DFT results

| Compound | Symmetry | Functional | Electrons' conductivity mass on HSE06's bands [mₑ] |
|---|---|---|---|
| tetragonal PdHo2BaO5 | P4/mbm, no. 127 | a thermal average over PBEsol's bands (fitted to HSE06's) | 2.872 |